First-principles data

Crystal; Symmetry; Method; Result
trigonal CrITe; P3m1, No. 156; r²SCAN+rVV10; "cell volume 88.56 Å³; number of formula units Z 1; volume per atom 29.52 Å³"
monoclinic thallium scandium oxide (TlSc₅O₈); C2/m, No. 12; r2SCAN meta-GGA; "cell volume 383.3 Å³; number of atoms in the cell 28"
orthorhombic hafnium titanium oxide (Hf₃TiO₈); Immm, No. 71; r²SCAN+D3(BJ); "unit cell volume 286.6 Å³; number of atoms in the cell 24"
tetragonal Ag₂GePbSe₄; I4̄, No. 82; RPBE; "unit cell volume 513.0 Å³; number of formula units Z 2"
cubic BaSnO3; Pm-3m; rigid-ion Morse (force field); "conventional cell volume 70.20 Å³; number of atoms in the cell 5"
hcp Cd; -; r²SCAN+SOC; "conventional cell volume 43.93 Å³; number of atoms in the cell 2"
Ti2PtSi2; Immm; DFT (PBEsol); unit cell volume (Z = 2) 147.3 Å³
tetragonal intermetallic MnAgAl₂; P4/mmm, No. 123; MACE-MPA-0 (machine-learned potential); "unit-cell volume (Z = 1) 58.96 Å³; volume per atom 14.74 Å³"